| crystal | symmetry | case | functional | remark | result |
|---|---|---|---|---|---|
| Sc-Mg-Cu compound Sc3MgCu4 | R-3m | - | DFT (r2SCAN) | - | elongation of the equilibrium shape 1; flatness of the equilibrium shape 1.014; share of the equilibrium shape on its main form of face 39 %; mean surface energy of the equilibrium shape 1.39 J/m²; formation energy of a 5 nm particle -0.048 eV per atom; sphericity of the equilibrium shape 0.94 |
| PbSiS4 | I-4 | - | optB88-vdW | doubtful: it relaxed to a cell whose proportions differ from the given one's by over 8% | hole mass (harmonic mean over directions) 0.580 m_e |
| Hf3Al4C6 | R-3m | (0001) surface | DFT (r2SCAN) | - | surface energy 1.17 J/m2 |
| HgCdS2 | Pmn21 | holes | HSE06 + spin-orbit coupling | - | highest power factor over relaxation time (300 K) 9.1 ×10¹⁰ W/(m K² s); highest power factor over relaxation time (600 K) 28 ×10¹⁰ W/(m K² s); highest power factor over relaxation time (900 K) 48 ×10¹⁰ W/(m K² s) |
| half-Heusler TiIrSb | - | ε_[110] = -1.2%, uniaxial | DFT (PBEsol) | - | energy relative to the unstrained cell 1.631 meV/atom; uniaxial stress, positive in tension -2.154 GPa |
| Rb2CoI4 | P21/m | - | r2SCAN+U+rVV10 | - | magnetic moment 0.00 μB/atom |
| YFeCo | Imma | - | DFT (r2SCAN) | - | calculated band gap 0.00 eV |
| C14H18Cu2N2O14 | P-1 | - | r2SCAN+rVV10 | - | field gradient Vzz (N) -6.70 ×10²¹ V/m²; field gradient's asymmetry (N) 0.41; quadrupole coupling size (N) 3.31 MHz; highest NQR line (N) 2.82 MHz; field gradient Vzz (Cu) -16.9 ×10²¹ V/m²; field gradient's asymmetry (Cu) 0.94 |
| Co2NiGe2 | R3m | at 4 GPa | DFT (r2SCAN) | - | lowest optical phonon at the zone centre (negative if imaginary) 136.8 cm⁻¹ |
| glassy SiO2 | - | Te_Si, site-to-site average | hybrid DFT (HSE06) | this method missed its lab check; a learned potential made the glass; HSE06 spreads holes too much in silica | vertical level above valence band (charge -1 to 0) 4.12 eV; vertical level below conduction band (charge -1 to 0) 3.37 eV |
| lead cerium fluoride (Pb2CeF8) | C2/m | - | hybrid DFT (HSE06) | - | calculated band gap 2.63 eV |
| Pt8NiPd | P4/m | - | hybrid DFT (HSE06) | - | magnetic moment 0.55 μB/atom |
| rubidium promethium dysprosium selenide (Rb2PmDySe4) | P2/m | - | r2SCAN+rVV10 | - | electrons per atom (filled shells, Rb 4p) 6.0; band centre from the valence band top (filled shells, Rb 4p) -10.44 eV; electrons per atom (filled shells, Pm 5d) 1.8; electrons per atom (filled shells, Dy 5d) 1.8; electrons per atom (filled shells, Se 4p) 4.9; band centre from the valence band top (filled shells, Se 4p) -1.47 eV |
| Cs3Sb2I6Br3 | P-3m1 | - | r2SCAN+rVV10 | - | formation energy -1.14 eV/atom |
| bulk Janus 3R-molybdenum sulfide selenide | - | - | r2SCAN and r2SCAN+rVV10 | - | electronic permittivity 12.6; ionic permittivity 0.24; refractive index 3.55; birefringence 1.407; reflectance below the gap 0.314; electronic polarisability 11.0 Å³ per formula unit |
| beta-gallium(III) selenide | Cc | (001) in-plane biaxial strain of +1.6% | PET-OMAD-S+D3(BJ) (machine-learned potential) | - | energy relative to the unstrained cell 3.157 meV/atom; mean in-plane stress, positive in tension 1.325 GPa |